{"compound": "Au4Pd5Ca2", "space_group": "Fmmm", "method": "r²SCAN", "E_hull [meV/atom]": 96, "E_coh [eV atom⁻¹]": 3.91, "density of states at the Fermi level [per eV per atom]": 0.41, "γ_bare [mJ/(mol K²)]": 10.6, "mass density [g/cc]": 10.55, "formation energy E_f calculated with spin–orbit coupling (SOC) [eV atom⁻¹]": -0.425}
{"compound": "La2Ir4ZnAs3", "space_group": "P-4m2", "method": "r²SCAN", "E_hull [meV/atom]": 29, "E_coh [eV atom⁻¹]": 5.48, "density of states at the Fermi level [per eV per atom]": 0.41, "γ_bare [mJ/(mol K²)]": 9.5, "mass density [g/cc]": 12.02, "formation energy E_f calculated with spin–orbit coupling (SOC) [eV atom⁻¹]": -0.822}
{"compound": "Fe2Bi2O7", "space_group": "Fd-3m", "method": "r2SCAN+U", "E_hull [meV/atom]": 138, "density of states at the Fermi level [per eV per atom]": 0.34, "γ_bare [mJ/(mol K²)]": 8.9, "mass density [g/cc]": 7.91, "formation energy E_f calculated with spin–orbit coupling (SOC) [eV atom⁻¹]": -1.194}
{"compound": "Ni2B", "space_group": "Pnma", "method": "r²SCAN", "E_hull [meV/atom]": 27, "E_coh [eV atom⁻¹]": 5.43, "density of states at the Fermi level [per eV per atom]": 0.56, "γ_bare [mJ/(mol K²)]": 3.93, "mass density [g/cc]": 8.19, "measured": "Ni2B (I4/mcm): density 7.9 g/cm³ (298 K)"}
{"compound": "SnZn4La5", "space_group": "P4/mmm", "method": "r²SCAN", "E_hull [meV/atom]": 54, "E_coh [eV atom⁻¹]": 3.30, "density of states at the Fermi level [per eV per atom]": 0.78, "γ_bare [mJ/(mol K²)]": 18.4, "mass density [g/cc]": 6.53, "formation energy E_f calculated with spin–orbit coupling (SOC) [eV atom⁻¹]": -0.424}
{"compound": "SnAgTm", "space_group": "P-62m", "method": "r²SCAN", "remark": "4f levels left out", "E_hull [meV/atom]": 21, "density of states at the Fermi level [per eV per atom]": 0.13, "γ_bare [mJ/(mol K²)]": 0.93, "mass density [g/cc]": 9.61, "formation energy E_f calculated with spin–orbit coupling (SOC) [eV atom⁻¹]": -0.599}
{"compound": "Fe4Te3Se", "space_group": "Imm2", "method": "r2SCAN+rVV10", "E_hull [meV/atom]": 0.0, "E_coh [eV atom⁻¹]": 3.91, "density of states at the Fermi level [per eV per atom]": 0.11, "γ_bare [mJ/(mol K²)]": 2.00, "mass density [g/cc]": 5.95, "formation energy E_f calculated with spin–orbit coupling (SOC) [eV atom⁻¹]": -0.170}
{"compound": "In3AgMg2", "space_group": "Pmm2", "method": "r²SCAN", "E_hull [meV/atom]": 66, "E_coh [eV atom⁻¹]": 2.31, "density of states at the Fermi level [per eV per atom]": 0.38, "γ_bare [mJ/(mol K²)]": 5.34, "mass density [g/cc]": 6.08}